ScMgRuCu in F-43m / r2SCAN / mean Bader basin volume (Sc): 10.5 Å³ / mean Bader basin volume (Mg): 5.5 Å³ / mean Bader basin volume (Ru): 27.3 Å³ / mean Bader basin volume (Cu): 19.5 Å³
cubic calcium lanthanum antimonide (CaLa3Sb4) in Pm-3m, no. 221 / r2SCAN+rVV10 / mean Bader basin volume (Ca): 15.5 Å³ / mean Bader basin volume (La): 24.4 Å³ / mean Bader basin volume (Sb): 46.4 Å³
melilite-type Na2O7V2Zn / r2SCAN / mean Bader basin volume (Na): 9.5 Å³ / mean Bader basin volume (Zn): 10.6 Å³ / mean Bader basin volume (V): 7.6 Å³ / mean Bader basin volume (O): 18.2 Å³
monoclinic Ag3Br2F6Ni in C2/m, no. 12 / r2SCAN+U / mean Bader basin volume (Ag): 17.4 Å³ / mean Bader basin volume (Ni): 7.4 Å³ / mean Bader basin volume (Br): 27.3 Å³ / mean Bader basin volume (F): 13.9 Å³
tetragonal Nb-Pt-Au-Zn compound NbPtAuZn in P4mm, no. 99 / r2SCAN / mean Bader basin volume (Nb): 13.8 Å³ / mean Bader basin volume (Pt): 18.9 Å³ / mean Bader basin volume (Au): 19.6 Å³ / mean Bader basin volume (Zn): 11.1 Å³
orthorhombic cesium magnesium palladium fluoride (CsMgPdF5) in Imma, no. 74 / r2SCAN / mean Bader basin volume (Cs): 34.6 Å³ / mean Bader basin volume (Mg): 4.5 Å³ / mean Bader basin volume (Pd): 17.6 Å³ / mean Bader basin volume (F): 14.5 Å³
monoclinic BrCs3HI in P21/m, no. 11 / r2SCAN+rVV10 / mean Bader basin volume (Cs): 40.5 Å³ / mean Bader basin volume (H): 18.0 Å³ / mean Bader basin volume (I): 63.6 Å³ / mean Bader basin volume (Br): 46.6 Å³
tetragonal La-Mg-Co compound La2MgCo in P4/mmm, no. 123 / r2SCAN / mean Bader basin volume (La): 27.3 Å³ / mean Bader basin volume (Mg): 30.4 Å³ / mean Bader basin volume (Co): 24.6 Å³
Prussian blue analogue C6CdN6Pd / r2SCAN / mean Bader basin volume (Cd): 14.8 Å³ / mean Bader basin volume (Pd): 12.4 Å³ / mean Bader basin volume (C): 11.3 Å³ / mean Bader basin volume (N): 21.3 Å³
Y2(SO4)3 in R-3c / r2SCAN / mean Bader basin volume (Y): 12.7 Å³ / mean Bader basin volume (S): 3.4 Å³ / mean Bader basin volume (O): 17.7 Å³
monoclinic F6Ge2RbTl in C2/c, no. 15 / r2SCAN / mean Bader basin volume (Rb): 27.5 Å³ / mean Bader basin volume (Tl): 31.8 Å³ / mean Bader basin volume (Ge): 21.8 Å³ / mean Bader basin volume (F): 16.9 Å³
tetragonal Sr-Ni-Zn-Ga compound Sr2NiZn4Ga3 in P-4m2, no. 115 / r2SCAN / mean Bader basin volume (Sr): 18.8 Å³ / mean Bader basin volume (Ni): 18.1 Å³ / mean Bader basin volume (Zn): 18.6 Å³ / mean Bader basin volume (Ga): 21.7 Å³
hexagonal gallium zirconium nitride (GaZr4N3) in P63/mmc, no. 194 / r2SCAN / mean Bader basin volume (Ga): 23.4 Å³ / mean Bader basin volume (Zr): 12.9 Å³ / mean Bader basin volume (N): 12.5 Å³
cubic barium iron rhodium oxide (Ba2FeRhO6) in Fm-3m, no. 225 / r2SCAN+U / mean Bader basin volume (Ba): 20.4 Å³ / mean Bader basin volume (Fe): 7.6 Å³ / mean Bader basin volume (Rh): 10.1 Å³ / mean Bader basin volume (O): 11.7 Å³
hexagonal C3La8N in P63mc, no. 186 / r2SCAN / mean Bader basin volume (La): 30.3 Å³ / mean Bader basin volume (C): 18.6 Å³ / mean Bader basin volume (N): 17.4 Å³
tetragonal sodium lithium iodide (NaLi4I5) in I4/mmm, no. 139 / r2SCAN+rVV10 / mean Bader basin volume (Na): 9.3 Å³ / mean Bader basin volume (Li): 4.3 Å³ / mean Bader basin volume (I): 50.5 Å³